First-principles data

DFT (LDA) gives AgIrSc<sub>2</sub> (space group #225) a unit-cell volume (Z = 4) of 271.7 Å³. r²SCAN+rVV10 predicts that NiSbSi<sub>2</sub> (space group #147) has a unit-cell volume (80 atoms) of 1492 Å³. optPBE-vdW predicts that BaSe<sub>3</sub>W<sub>3</sub> (space group #176) has a unit-cell volume (Z = 2) of 324.9 Å³ and a volume per atom of 23.21 Å³. r²SCAN+rVV10 gives Li3ScTi4Co2Ni3Ge5 (space group P1) a unit-cell volume of 238.3 Å³ and a number of formula units Z of 1. r²SCAN+rVV10 predicts that CaO<sub>3</sub>Pd (space group #148) has a unit-cell volume (hexagonal axes, Z = 6) of 372.3 Å³ and a volume per atom of 12.41 Å³. PET-OMAD-S (machine-learned potential) gives AsB<sub>4</sub>N<sub>3</sub> (space group #25) a unit-cell volume of 59.98 Å³, a number of formula units Z of 1 and a volume per atom of 7.498 Å³. DFT (PBEsol) gives N<sub>3</sub>Nb<sub>2</sub>Zr (space group #38) a unit-cell volume (12 atoms) of 132.9 Å³. DFT (r2SCAN) predicts that Au<sub>2</sub>CaMg (space group #123) has a unit-cell volume of 82.11 Å³, a number of formula units Z of 1 and a volume per atom of 20.53 Å³. DFT (r2SCAN) predicts that CoLuO<sub>6</sub>Te (space group #149) has a unit-cell volume of 103.4 Å³ and a number of formula units Z of 1. DFT (PBEsol) predicts that ordered Mg<sub>0.5</sub>Cd<sub>0.5</sub>Se (space group #123) has a unit-cell volume of 85.91 Å³, a number of atoms in the cell of 4 and a volume per atom of 21.48 Å³. DFT (PBEsol) predicts that AuIr<sub>2</sub>LiO<sub>6</sub> (space group #146) has a unit-cell volume (hexagonal axes) of 321.5 Å³ and a number of atoms in the cell of 30. DFT (r2SCAN) predicts that Ge<sub>2</sub>Ti (space group #180) has a unit-cell volume (Z = 3) of 142.1 Å³ and a volume per atom of 15.79 Å³.